Calculated properties

crystal, space group, theory, result
Ca2Pd7Si4, Pmn21, r²SCAN, unit cell volume (26 atoms) 435.8 Å³
N4Nb3V, P-6m2, PET-OMAD-S (machine-learned potential), unit cell volume 81.09 Å³; number of formula units Z 1
Zr2AsTe2, R-3m, r²SCAN+rVV10, "cell volume (hexagonal axes, 15 atoms) 392.7 Å³"
Ca2CuO3, Immm, r²SCAN+rVV10, conventional cell volume (12 atoms) 147.1 Å³
KCuZrTe3, P21/m, r²SCAN+rVV10, unit cell volume (Z = 2) 355.6 Å³
AsCaCu, P-6m2, r²SCAN, cell volume (Z = 1) 60.30 Å³; volume per atom 20.10 Å³
rocksalt BrK, Fm-3m, SevenNet-0+D3(BJ) (machine-learned potential), volume of the unit cell 281.1 Å³; number of formula units Z 4
Ti2MnPt2CuAl2, P-4m2, HSEsol, unit cell volume 108.9 Å³; number of atoms in the cell 8
Ti2PtNiGe2, R3m, SCAN+rVV10, volume of the unit cell (hexagonal axes) 284.7 Å³; number of atoms in the cell 18; volume per atom 15.82 Å³
Mo3Pd, Pm-3n, HSE06, unit-cell volume 120.9 Å³; number of atoms in the cell 8
Br3RbSn, Pm-3m, PET-OMAD-S (machine-learned potential), conventional cell volume 189.4 Å³; number of formula units Z 1
AgMg2Y, F-43m, optB86b-vdW, cell volume V (Z = 4) 350.5 Å³